Crystal & Symmetry & Functional & Result \\
\hline
Y₆BiAs₃P₂ & C2/m, No. 12 & r²SCAN+rVV10 & bulk elastic modulus 81 GPa \\
CeNiIn & P-62m, No. 189 & r2SCAN meta-GGA & ρλ product along the least favorable axis 62.8 ×10⁻¹⁶ Ω m² \\